Calculated properties

According to optB88-vdW, tetragonal Nb7Au (space group P4/mmm, No. 123) has a volume of the conventional unit cell (Z = 1) of 145.4 Å³.